Calculated properties

Within r2SCAN+U, BeNiGe₂O₆ (space group C2/c, No. 15) is found to have a volume per atom of 11 Å3/atom. Hg2SeS (space group P3m1) was studied in r2SCAN+rVV10, where its average partial charge on mercury by Bader partitioning equals 0.51 e, its average partial charge on selenium by Bader partitioning equals -0.44 e and its average partial charge on sulfur by Bader partitioning equals -0.59 e. Within r2SCAN+rVV10 with HSE06 band edges, fluorine at the oxygen position in V₂O₅ (space group Pnma, No. 62) (site 4c at 0.29 0.25 0.88, in equilibrium with the phases into which the crystal would decompose) is found to have a defect formation energy E^f for a mid-gap Fermi level of -0.25 eV. Within DFT-r2SCAN, Sn substituting for Ga in Ti2GaC MAX phase (space group P63/mmc) (1 in 8) is found to have a lattice parameter along the a axis of 3.078 Å, a c of 13.42 Å, a mean distance between the dopant and its 12 nearest neighbours of 2.978 Å and a relative variation of the volume per atom of 1.139 %. Within HSE06 with spin–orbit coupling, hole transport in Sr₃Lu₂O₆ (space group I4/mmm, No. 139) is found to have a peak τ-scaled power factor σS²/τ at 900 K of 60 ×10¹⁰ W/(m K² s). Hole transport in InSb₃S₆ (space group P2₁/m, No. 11) was studied in HSE06 with spin–orbit coupling, where its Seebeck coefficient α for a doping density of 1e+18/cm³ at 600 K equals 687 uV/K, its Seebeck coefficient α for a doping density of 1e+19/cm³ at 600 K equals 489 uV/K, its Seebeck coefficient α for a doping density of 1e+20/cm³ at 600 K equals 291 uV/K and its Seebeck coefficient α for a doping density of 1e+21/cm³ at 600 K equals 107 uV/K. Cs₃InGa₈ (space group I-4m2, No. 119) was studied in DFT-r2SCAN, where its effective mass of holes in the a–b plane equals 0.16 m₀ and its m_h* along c equals 1.0 m₀. Within r2SCAN+U, VBO₃ (space group P2₁/m, No. 11) is found to have a V-site V_zz of -7.03 ×10²¹ V/m², an asymmetry parameter of the electric field gradient at V of 0.69, an absolute value of eQV_zz/h at the vanadium nucleus of 8.84 MHz, a position of the highest-frequency peak in the vanadium NQR spectrum of 1.80 MHz, a B-site V_zz of 2.84 ×10²¹ V/m² and an asymmetry parameter of the electric field gradient at B of 0.11. GaVMo₃S₈ (space group R3m, No. 160) was studied in r2SCAN shifted to the HSE06 gap, where its real part of the refractive index at 589 nm with the electric field perpendicular to c equals 3.55 and its RI at 589 nm (along c) equals 3.68. KAg₂MnBr₆ (space group P1, No. 1) was studied in DFT-HSE06, where its calculated direct band gap equals 0.41 eV. RaSbO₂Br (space group Cmcm, No. 63) was studied in r2SCAN shifted to the HSE06 gap, where its refractive index at 589 nm for light polarized along a equals 2.01, its b-axis refractive index at 589 nm equals 1.95 and its RI at 589 nm (along c) equals 2.07. KCuUSe3 (space group Cmcm) was studied in r2SCAN+rVV10, where its mass density equals 6.14 g/cm^3, its energy relative to the most stable decomposition products equals -50 meV/atom and its crystal binding energy relative to isolated atoms equals 4.51 eV atom⁻¹. Within DFT-r2SCAN, Gd₃NbO₇ (space group Pnma, No. 62) is found to have a compression modulus of 134 GPa. NiRhTe₄ (space group C2/m, No. 12) was studied in r2SCAN+rVV10, where its Ni-site V_zz equals -1.13 ×10²¹ V/m², its asymmetry parameter of the electric field gradient at Ni equals 0.89, its absolute value of eQV_zz/h at the nickel nucleus equals 4.43 MHz, its position of the highest-frequency peak in the nickel NQR spectrum equals 2.49 MHz, its Rh-site V_zz equals 3.00 ×10²¹ V/m² and its asymmetry parameter of the electric field gradient at Rh equals 0.66. Diffusion of the Y_B-v_B complex in zinc-blende BN (space group F-43m, No. 216) (q = -3) was studied in DFT-r2SCAN, where its E_m (3D) equals 4.83 eV. BaSn(PO₄)₂ (space group P-3, No. 147) was studied in DFT-r2SCAN, where its static dielectric constant κ equals 10. Ni₁₅In₄Si (space group P4/mmm, No. 123) was studied in DFT-r2SCAN, where its electronic density of states at the Fermi level N(E_F) equals 0.73 per eV per atom. Within r2SCAN0, CsICl2 (space group R-3m) is found to have an alloy formation enthalpy from the R-3m parent compounds CsCl₃ and CsI₃ of -199.1 meV/atom. Within a learned potential, on a structure that the potential relaxed and DFT didn't, Al₂Te₃ (space group P3m1, No. 156) is found to have a V_MLIP (MLIP-relaxed geometry, not DFT-relaxed) of 28.86 Å3/atom, an E_f (MLIP energy and geometry, not DFT-relaxed) of -0.534 eV atom⁻¹ and a MLIP energy above competing phases (MLIP-relaxed structure, no DFT relaxation) of 34 meV/atom. In experiments on Al2Te3 (phase not stated), the formation enthalpy is -78 kcal/mol (298 K, combustion microbomb calorimetry). ZrNbSb (space group I4/mmm, No. 139) was studied in PBEsol+DMFT, where its maximum PM-phase persistent d-shell moment equals 0.091 Bohr magnetons, its max. instantaneous d moment equals 1.697 Bohr magnetons and its quasiparticle mass enhancement equals 1.053. YMg₂CuAu₄ (space group R-3m, No. 166) was studied in DFT-r2SCAN, where its d_NN(Cu–Au) equals 2.63 Å, its d_NN(Mg–Au) equals 2.74 Å and its d_NN(Y–Au) equals 3.04 Å. Ba2SrWO6 (space group I4/m) was studied in DFT-r2SCAN, where its convex hull distance ΔE_hull equals 0.0 meV/atom, its crystal binding energy relative to isolated atoms equals 6.08 eV atom⁻¹, its mass density equals 6.74 g/cm^3 and its spin-orbit-corrected formation energy per atom equals -2.988 eV atom⁻¹. Within DFT-HSE06, a random substitutional alloy of V₀.₇₅Nb₁.₂₅O₅ (space group C2/c, No. 15) is found to have a conduction band edge near k = (0.9, 0, −0.2) relative to the VBM of 3.32 eV, an E_c(k) − E_VBM at zone-boundary k = (1, 0, 0) of 3.35 eV, a conduction band edge near k = (0, 0.55, 0) relative to the VBM of 3.52 eV, an E_c(k) − E_VBM at zone-boundary k = (0.5, 0.5, 0) of 3.53 eV and a conduction band edge near k = (0.1, 0.45, 0.04) relative to the VBM of 3.53 eV. Li24Nb7MoO32 (space group Cm) was studied in DFT-r2SCAN, where its volume per atom equals 9 Å3/atom. Within optB86b-vdW, Rh₂AlSi₂ (space group P-3m1, No. 164) (on the lattice of Ni2AlSi2) is found to have a D(E) averaged from about 0.2 eV below to about 0.2 eV above E_F of 0.208 states/eV per atom. Within DFT-r2SCAN, Zn₇Ga (space group I4/mmm, No. 139) is found to have a λ at the reflectance dip of 480 nm and a dip reflectance of 75 %. The (001) surface plane of double perovskite Mn₂CrSbO₆ (top layer 2 O, then CrSb, from the bulk band edges) was studied in r2SCAN+U, where its E_vac − E_CBM equals 3.3 eV. Within DFT-r2SCAN, CrBe₁₂ (space group I4/mmm, No. 139) is found to have a compression modulus of 120 GPa. α-CsPbCl₃ was studied in BEEF-vdW, where its lattice parameter along the a axis equals 5.783 Å. Measurements on CsPbCl3 (Pm-3m) find a = 5.605 Å (perovskite, high-temperature form, above 47 C). Mg(O2)F2 (space group C2/m) was studied in r2SCAN+rVV10, where its bulk-to-shear modulus ratio equals 1.79, its compressional wave velocity equals 4.25 km/s, its transverse sound velocity equals 2.40 km/s, its mean sound velocity v_m equals 2.67 km/s, its Debye temperature (Θ_D) equals 338 K and its minimum lattice thermal conductivity κ_min equals 0.91 W/m·K. Within DFT-PBEsol, a neutral tin-on-tellurium antisite defect (next to 2 Ba and 4 Sn) in BaSn₂Te₃ (space group Pmc2₁, No. 26) (24-atom cell, from the pure elements) is found to have an energy of formation of 1.9 eV. RbLiPu2Br8 (space group P2/m) was studied in r2SCAN+rVV10 shifted to the HSE06 gap, where its n(0) equals 1.76, its optical dielectric constant equals 3.10, its RI at 589 nm equals 1.79, its optical birefringence (λ → ∞) equals 0.080, its refractive-index anisotropy at 589 nm equals 0.088 and its Abbe number equals 34.